r²SCAN predicts that the F_i defect in Ti5VC6 (C2/m, monoclinic) (remark: with one C atom pushed out of its site) has a volume occupied by a single inserted F atom of 11.4 Å^3.